{"compound": "ordered Ba0.8Sr0.2In", "space_group": "P4/mmm, No. 123", "method": "r2SCAN meta-GGA", "states at the Fermi level per eV per atom of its element (Ba 5d)": 0.085, "states at the Fermi level per eV per atom of its element (Sr 4d)": 0.10, "states at the Fermi level per eV per atom of its element (In 5s)": 0.007, "states at the Fermi level per eV per atom of its element (In 5p)": 0.11}
{"compound": "Hf2CoAl4", "space_group": "Cm, No. 8", "method": "r²SCAN+rVV10", "density of states within about 0.2 eV of the Fermi level [states/eV per atom]": 0.590}
{"compound": "Ac2O2Te", "space_group": "I4/mmm", "method": "r2SCAN meta-GGA", "nearest neighbours (Ac–O) [Å]": 2.48, "nearest neighbours (Ac–Te) [Å]": 3.70}
{"compound": "Ge2SnS2Te", "space_group": "P-3m1", "method": "r2SCAN meta-GGA", "formation energy [eV per atom]": -0.16}